Calculated properties

When KNiMnF6 [Imma, no. 74] is calculated with r2SCAN+U, the cell volume is 535.3 Å³ and the number of atoms in the cell is 36.
When Sc2SeS [R3m, no. 160] is calculated with PET-OMat-S (machine-learned potential), the cell volume (hexagonal axes, 12 atoms) is 230.2 Å³.
We ran MACE-MPA-0+D3(BJ) (machine-learned potential) on Ga2O3 [R-3, no. 148] and found that its cell volume (hexagonal axes) is 307.2 Å³ and its number of atoms in the cell is 30.
When C14H12CoN2O10 [P-1, no. 2] is calculated with r2SCAN+rVV10, the cell volume (39 atoms) is 354.2 Å³.
We ran r2SCAN+rVV10 on TiSiOF6 [P2_1, no. 4] and found that its cell volume is 468.0 Å³, its number of formula units Z is 4 and its volume per atom is 13.00 Å³.
When SrAl2As2 [P63/mmc] is calculated with MACE-MPA-0 (machine-learned potential), the cell volume (Z = 2) is 248.6 Å³.
We ran r2SCAN+rVV10 on SnSb3 [R-3m, no. 166] and found that its cell volume (hexagonal axes, 24 atoms) is 717.8 Å³.
We ran LDA on HfTiGe4 [Amm2, no. 38] and found that its cell volume (12 atoms) is 193.9 Å³.
When ScHf4Zr4 [I4/mmm, no. 139] is calculated with r²SCAN, the cell volume is 414.7 Å³ and the number of atoms in the cell is 18.
We ran r²SCAN on YbRh2 [Fd-3m] and found that its cell volume is 415.4 Å³, its number of formula units Z is 8 and its volume per atom is 17.31 Å³.
When GaAlAsSb [Pmc2_1, no. 26] is calculated with HSE06, the cell volume is 207.4 Å³ and the number of formula units Z is 2.
When Sc2TeS2 [Immm] is calculated with HSE06, the cell volume is 251.3 Å³ and the number of atoms in the cell is 10.
When ReNi4 [I4/m, no. 87] is calculated with optB86b-vdW, the cell volume is 113.0 Å³ and the number of atoms in the cell is 10.
We ran HSE06 on InGaO2 [R-3m] and found that its cell volume (hexagonal axes, 12 atoms) is 151.2 Å³ and its volume per atom is 12.60 Å³.
When Cd2HgSe3 [Cc] is calculated with HSEsol, the cell volume (Z = 4) is 673.5 Å³ and the volume per atom is 28.06 Å³.
We ran revTPSS on In2GaAs3 [I-4m2] and found that its cell volume (Z = 2) is 319.8 Å³.
When ScHf2Zr3N6 [C2/m, no. 12] is calculated with PET-OMAD-S (machine-learned potential), the cell volume (Z = 2) is 276.4 Å³.
When Cu2BaO2 [I4_1/amd, no. 141] is calculated with GGA-PBEsol, the cell volume is 322.1 Å³ and the number of atoms in the cell is 20.
We ran revPBE+D3 on A15 Nb3Au and found that its cell volume is 135.8 Å³, its number of formula units Z is 2 and its volume per atom is 16.97 Å³.
We ran PET-OMAD-S (machine-learned potential) on Li2HgBr4 [Ama2, no. 40] and found that its cell volume is 777.7 Å³ and its number of atoms in the cell is 28.
When Cd3F2Br4 [I4/mmm, no. 139] is calculated with PBEsol+D3(BJ), the cell volume (18 atoms) is 519.0 Å³ and the volume per atom is 28.83 Å³.
We ran GGA-PBEsol on In5AsSb4 [R3m, no. 160] and found that its cell volume (hexagonal axes) is 999.5 Å³ and its number of formula units Z is 3.
We ran GFN1-xTB (tight binding) on TaSi4C5 [P3m1, no. 156] and found that its cell volume (10 atoms) is 117.9 Å³.
When CuTi2N3 [R-3m] is calculated with r²SCAN, the cell volume (hexagonal axes) is 194.6 Å³ and the number of atoms in the cell is 18.